2D heterostructure YOI/PtSe2 by r2SCAN+rVV10 with HSE06 band edges (remark: this method failed a lab check: barrier for holes) => valence band offset of PtSe2 with respect to YOI 1.06 eV
2D heterostructure Mo0.25W0.75S2/PtSe2 by r2SCAN+rVV10 with HSE06 band edges (remark: this method failed a lab check: barrier for holes) => valence band offset of PtSe2 with respect to Mo0.25W0.75S2 0.0785 eV
2D heterostructure ZrNCl/SbI3 by r2SCAN+rVV10 with HSE06 band edges (remark: this method failed a lab check: barrier for holes) => valence band offset of SbI3 with respect to ZrNCl 0.955 eV
2D heterostructure SnS/BiOBr by r2SCAN+rVV10 with HSE06 band edges (remark: this method failed a lab check: barrier for holes) => valence band offset of BiOBr with respect to SnS -2.822 eV
2D heterostructure SnSe/MoS2 by r2SCAN+rVV10 with HSE06 band edges (remark: this method failed a lab check: barrier for holes) => valence band offset of MoS2 with respect to SnSe -1.372 eV
2D heterostructure ScOBr/WSe2 by r2SCAN+rVV10 with HSE06 band edges (remark: this method failed a lab check: barrier for holes) => valence band offset of WSe2 with respect to ScOBr 2.90 eV